Simulation summary

## CoNi2PdN in P4/mmm
r²SCAN + SOC results
orbital moment μL of Ni for spins parallel to the c axis: 0.038 Bohr magnetons
orbital moment μL of N for spins parallel to the c axis: 0.000 Bohr magnetons
nickel orbital moment m_orb for S ∥ a: 0.038 Bohr magnetons

## CsCrGeTe3 in P21/m
r²SCAN + SOC results
m_orb(Cr) for M ∥ b: 0.020 Bohr magnetons